We ran r2SCAN meta-GGA on RbMnScS3 [Cmcm] and found that its occupied S 3p band centre relative to the VBM is -2.50 eV.